DFT results

According to r2SCAN + spin-orbit coupling, electron carriers in alpha-mercurous molybdate has a peak relaxation-time-normalized power factor at 300 K of 15 ×10¹⁰ W/(m K² s), a peak relaxation-time-normalized power factor at 600 K of 39 ×10¹⁰ W/(m K² s) and a peak relaxation-time-normalized power factor at 900 K of 61 ×10¹⁰ W/(m K² s). At the a learned potential, quasi-harmonic to first order, on a structure that the potential relaxed and DFT didn't level, Ba2MgIrO6 (No. 225) shows a MLIP-predicted c-axis CTE at 300 K of 10.3 ×10⁻⁶ K⁻¹. According to r2SCAN, a (110) film of ScAuAgGa (about 9 Å thick, with Cu for the outermost Ag) has a calculated energy band gap of 0.00 eV. At the r2SCAN level, the 99Ru Mössbauer spectrum of Y2FeRuO7 (Imma) shows a Ru Mössbauer isomer shift with respect to ruthenium metal of 0.03 mm/s, an electric quadrupole interaction parameter eQV_zz for ruthenium of 0.60 mm/s, a principal component of the electric field gradient at the ruthenium site of 7.71 ×10²¹ V/m² and a quadrupole asymmetry parameter for ruthenium of 0.63. According to LDA, Mg3BN3 (magnesium boron nitride) (No. 123) (+1% biaxial strain in the (001) plane) has an elastic strain energy of 1.929 meV per atom and a direction-averaged in-plane stress σip (positive for tension) of 2.882 GPa. At the r2SCAN+rVV10 level, 1L InSe on a TaN(110) electrode (remark: the sheet didn't stay whole) shows an unrelaxed work of separation W_sep of 3.850 J m⁻², a height of the monolayer above the substrate surface of 2.092 angstrom, a contact work function of 4.347 eV and a vacuum-level shift ΔE_vac upon sheet adsorption of 1.001 eV. According to r2SCAN, BaLaAg10 (No. 47) has a volume per atom of 22.0 Å^3/atom. In experiments on PdSe2 (distorted pyrite-type orthorhombic, Pbca), the band gap is 0.4 eV. According to r2SCAN, PdSe2 (palladium diselenide) (No. 14) has a non-SOC r2SCAN band gap of 0.45 eV. At the r2SCAN level, RbNaTl4 (P6/mmm) shows an unscreened free-electron (Drude) plasma energy of 3.60 eV, an unscreened plasma energy (minimum over polarisation directions) of 2.00 eV, an energy of the lowest plasmon mode of 9.11 eV, a −ε1/ε2 at 633 nm of 0.44, a solar absorptance αs (opaque) of 41 % and a T_vis of a 10 nm film of 29 %. At the MS2 level, a neutral Ge vacancy (next to 1 Si and 3 Sn) in Si7Ge2Sn5 (Cm) (42-atom cell, from the pure elements) (remark: doubtful: it includes the strain energy of another functional's geometry) shows a ΔEf of 1.66 eV. According to r2SCAN, Pt5CuZn6 (P2/m) has an occupation n_5d per Pt atom of 9.3, an occupied Pt 5d band centre relative to EF of -3.56 eV, an occupation n_3d per Cu atom of 9.8, an occupied Cu 3d band centre relative to EF of -3.17 eV, an occupation n_3d per Zn atom of 10 and an occupied Zn 3d band centre relative to EF of -7.57 eV. According to r2SCAN+U, PbMgNiO4 (No. 74) has a mean Bader charge on lead atoms of 2.10 e, a mean Bader charge on magnesium atoms of 1.75 e, a mean Bader charge on nickel atoms of 1.32 e and a mean Bader charge on oxygen atoms of -1.29 e. At the r2SCAN+U level, NaSmCoWO6 (P21) shows a bulk modulus K of 143 GPa. According to r2SCAN+rVV10, Ba4BiSbO (No. 63) has a VB1–VB2 splitting of 0.00 eV. According to HSE06, BiIn3S6 (P21/m) has an ion-clamped dielectric constant of 7.98, a n of 2.82, an optical anisotropy Δn of 0.370, a reflectance R (hν < Eg) of 0.228 and an electronic polarizability of 38.5 Å³ per formula unit. At the r2SCAN+rVV10 level, amorphous Ta89Al6Zr5 oxide (remark: a learned potential made the glass) shows a mass per unit volume of 7.41 g cm⁻³.